Computed values

| compound | symmetry | system | functional | full-matrix-element hole mobility [cm² V⁻¹ s⁻¹] |
|---|---|---|---|---|
| HfO3Sn | R-3 | carriers: holes | full matrix elements in PBEsol, on HSE06's bands | 91 |
| BeCd3S4 | I-42m | - | full matrix elements in PBEsol, on HSE06's bands | 34 |